Calculations on C10H8N2O2Se in No. 2 with rVV10 yield a unit cell volume of 475.6 Å³, a number of formula units Z of 2 and a volume per atom of 10.34 Å³.
With DFT-HSE06, we obtain for YIn2Sc3N6 in No. 38 a cell volume V (24 atoms) of 294.9 Å³ and a volume per atom of 12.29 Å³.
With DFT (LDA), we obtain for Nb15VN20 in Cm a unit cell volume of 773.3 Å³ and a number of atoms in the cell of 72.
Calculations on GaInO3 in No. 155 with r2SCAN+SOC yield a volume of the conventional unit cell (hexagonal axes, Z = 6) of 336.4 Å³.
With DFT-r2SCAN, we obtain for Hg2In4Bi in P-1 a unit cell volume of 191.2 Å³ and a number of atoms in the cell of 7.
With DFT-PBEsol, we obtain for USbS in No. 129 a cell volume V of 131.4 Å³, a number of atoms in the cell of 6 and a volume per atom of 21.90 Å³.
With DFT-PBE, we obtain for Nb2Ta3Si2B in No. 69 a volume of the unit cell of 972.2 Å³ and a number of atoms in the cell of 64.
With DFT-r2SCAN, we obtain for Al4Au4Y3 in No. 71 a unit cell volume of 451.7 Å³ and a number of formula units Z of 2.
With r2SCAN+SOC, we obtain for 3C-OsBaO3 a unit cell volume of 65.01 Å³ and a number of formula units Z of 1.
With DFT-r2SCAN, we obtain for Ta2La2O7Br2 in No. 12 a cell volume V (Z = 4) of 869.4 Å³.
With r2SCAN+rVV10, we obtain for TlCu(CO3)(OH) in No. 176 a volume of the conventional unit cell of 609.6 Å³ and a number of formula units Z of 6.
Calculations on SnCuAg2 in No. 156 with PET-OMat-S (machine-learned potential) yield a cell volume of 74.36 Å³ and a number of formula units Z of 1.
With DFT-r2SCAN, we obtain for Co5LuP3 in No. 62 a cell volume V (36 atoms) of 424.1 Å³.
With DFT-PBEsol, we obtain for Ge2SnN4 in No. 11 a unit cell volume (Z = 2) of 192.0 Å³ and a volume per atom of 13.71 Å³.
Calculations on SrPd2Al in P63/mmc with DFT-PBEsol yield a volume of the unit cell of 170.9 Å³ and a number of formula units Z of 2.
Calculations on WNi3 in Pm-3n with MS1 yield a unit-cell volume (Z = 2) of 93.31 Å³ and a volume per atom of 11.66 Å³.
Calculations on Cd2AuHf in No. 216 with SevenNet-l3i5 (machine-learned potential) yield a conventional cell volume (Z = 4) of 319.8 Å³.
With DFT-PBEsol, we obtain for V2AlYO8 in No. 82 a volume of the unit cell (Z = 2) of 249.6 Å³.
With PBEsol+D3, we obtain for Bi2NaS3F in No. 11 a unit cell volume of 303.1 Å³, a number of formula units Z of 2 and a volume per atom of 21.65 Å³.
With DFT-r2SCAN, we obtain for PdDy2GeO6 in No. 2 a unit cell volume of 264.0 Å³ and a number of atoms in the cell of 20.
Calculations on Na4CsBr5 in No. 12 with r2SCAN+rVV10 yield a unit-cell volume of 605.4 Å³, a number of formula units Z of 2 and a volume per atom of 30.27 Å³.
Calculations on FeZrSc2 in No. 44 with DFT-r2SCAN yield a cell volume V of 159.7 Å³ and a number of atoms in the cell of 8.
Calculations on GaCaSi in No. 47 with MACE-MPA-0 (machine-learned potential) yield a volume of the unit cell of 129.9 Å³ and a number of formula units Z of 2.
Calculations on spinel Hf3N4 with DFT-r2SCAN yield a unit cell volume of 739.2 Å³ and a number of atoms in the cell of 56.